First-principles data

- GaFeCoO4 (space group P4_122): r2SCAN+U (remark: the magnetic order is undecided) site magnetic moment (max.) 4.00 μB, μ_0M_s 1.27 T, min(E_non-FM) − EFM 0.0 meV per magnetic atom [measured: GaFeCoO4 (spinel, Fd-3m): saturation moment per atom = 0.55 μB (slowly cooled)]
- BaAmO2 (space group R-3m): DFT-r2SCAN site magnetic moment (max.) 5.96 μB, μ_0M_s 0.00 T, Fermi-level spin polarization magnitude 0.0 %, min(E_non-FM) − EFM -27 meV per magnetic atom
- FeLaO4 (space group Cmc2_1): DFT-PBE site magnetic moment (max.) 2.01 μB, μ_0M_s 0.00 T, min(E_non-FM) − EFM -20 meV per magnetic atom
- V4NbO5 (space group C2/m): r2SCAN+U site magnetic moment (max.) 2.15 μB, μ_0M_s 0.00 T
- Ni2FeF6 (space group P42/mnm): r2SCAN+U site magnetic moment (max.) 3.47 μB, μ_0M_s 0.00 T, min(E_non-FM) − EFM -19 meV per magnetic atom
- SrCrSi2O6 (space group P4/m): r2SCAN+U site magnetic moment (max.) 2.87 μB, μ_0M_s 0.00 T, min(E_non-FM) − EFM -333.6 meV per magnetic atom
- Ni3Ba2Te2O12 (space group R3): r2SCAN+U site magnetic moment (max.) 1.67 μB, μ_0M_s 0.00 T, min(E_non-FM) − EFM -4 meV per magnetic atom
- Rh4CoFe3 (space group Im-3m): DFT-r2SCAN site magnetic moment (max.) 3.43 μB, μ_0M_s 1.79 T, Fermi-level spin polarization magnitude 73 %, min(E_non-FM) − EFM 63 meV per magnetic atom
- Cu3MgO6H6Cl2 (space group R-3m): r2SCAN+rVV10 (remark: the magnetic order is undecided) site magnetic moment (max.) 0.69 μB, μ_0M_s 0.06 T, min(E_non-FM) − EFM -24 meV per magnetic atom
- VOBr2 (space group Imm2): HSE06+D3 site magnetic moment (max.) 0.72 μB, μ_0M_s 0.00 T, min(E_non-FM) − EFM -4 meV per magnetic atom
- Mo2NiO7 (space group P2_1): DFT-PBE site magnetic moment (max.) 1.53 μB, μ_0M_s 0.00 T, min(E_non-FM) − EFM -8 meV per magnetic atom
- CrNd2N2S (space group Pmmn): DFT-HSE06 (remark: 4f moments left out) site magnetic moment (max.) 2.59 μB, μ_0M_s 0.00 T
- OsCuO3 (space group C2/m): DFT-r2SCAN site magnetic moment (max.) 1.07 μB, μ_0M_s 0.00 T, min(E_non-FM) − EFM -154 meV per magnetic atom
- Y2ZnMnO6 (space group P21/c): r2SCAN+U site magnetic moment (max.) 2.62 μB, μ_0M_s 0.32 T, min(E_non-FM) − EFM 1 meV per magnetic atom
- OsLaSr2O6 (space group P-1): DFT-r2SCAN site magnetic moment (max.) 1.41 μB, μ_0M_s 0.00 T, min(E_non-FM) − EFM -13 meV per magnetic atom
- Mn2TaAl (space group Fm-3m): DFT-r2SCAN site magnetic moment (max.) 2.95 μB, μ_0M_s 0.92 T, Fermi-level spin polarization magnitude 9 %, min(E_non-FM) − EFM 105 meV per magnetic atom